Calculated properties

Crystal  Space group  Method  Result
cubic perovskite BaRuO3  -  PBEsol  unit cell volume 63.55 Å³; number of atoms in the cell 5
hexagonal Ca2RuGa3  P63/mmc, #194  PET-OMAD-S (machine-learned potential)  unit cell volume 224.2 Å³; number of formula units Z 2
hexagonal SrF2  P-62m, #189  PBEsol  volume of the unit cell (9 atoms) 128.8 Å³
tetragonal Na3Hg2  P42/mnm, #136  r2SCAN  volume of the unit cell 549.6 Å³; number of formula units Z 4
ScNbO4  P-4m2  PBE  unit cell volume (6 atoms) 65.01 Å³
Na4HgO3  C2/m  r2SCAN  unit cell volume 264.6 Å³; number of atoms in the cell 16
monoclinic RbY3Te8  P21/c, #14  r2SCAN+rVV10  cell volume V (48 atoms) 1574 Å³
trigonal ordered InP0.5Sb0.5  P3m1, #156  PBE+D3  cell volume V 123.7 Å³; number of atoms in the cell 4; volume per atom 30.92 Å³
NbWTe4  Cm  BEEF-vdW  unit cell volume (12 atoms) 329.1 Å³
trigonal Ba5Nb4O15  P-3m1, #164  MACE-MPA-0 (machine-learned potential)  volume of the conventional unit cell 361.4 Å³; number of formula units Z 1
rhombohedral AgCu8  R-3, #148  EAM (force field)  unit-cell volume (hexagonal axes, Z = 3) 338.0 Å³
monoclinic CaHgO2  C2/m, #12  MACE-MPA-0+D3(BJ) (machine-learned potential)  volume of the conventional unit cell 139.5 Å³; number of atoms in the cell 8
tetragonal Ga2AlP3  I-4m2, #119  PBEsol  cell volume V (Z = 2) 242.8 Å³; volume per atom 20.24 Å³
orthorhombic IrRh  Pmmn, #59  SevenNet-l3i5 (machine-learned potential)  cell volume (Z = 2) 57.75 Å³
monoclinic HfNb6Mo2  C2/m, #12  r2SCAN  unit-cell volume (Z = 2) 320.8 Å³
tetragonal UWN4  P4/mmm, #123  PBEsol+SOC  cell volume 64.15 Å³; number of atoms in the cell 6; volume per atom 10.69 Å³